Simulation summary

cubic MnCo₂In in Fm3̄m
functional: HSEsol
remark: other calculations of this phase find no net moment
magnetic moment per formula unit: 7.54 μB

cubic FeCo₃N in Pm3̄m
functional: PBEsol
net magnetic moment per formula unit: 7.31 μB

trigonal RuAl₃Co₂ in P3m1
functional: LDA
remark: another spin order may be lower
magnetic moment per formula unit: 2.99 μB

Ti₂GaN MAX phase
functional: PBEsol
magnetic moment: 0.00 μB/formula unit

tetragonal Ba₅InGa₂ in I4/mcm
functional: r2SCAN
magnetic moment: 0.68 μB/formula unit

orthorhombic La₂PtSi₃ in Fddd
functional: r2SCAN
total spin moment: 0.00 μB/formula unit

rhombohedral Hf₂MoMn₃ in R3̄m
functional: vdW-DF-C09
total magnetic moment: 2.78 μB/formula unit

monoclinic HfTi₂S₆ in P2₁/m
functional: r2SCAN
net moment: 0.00 μB/formula unit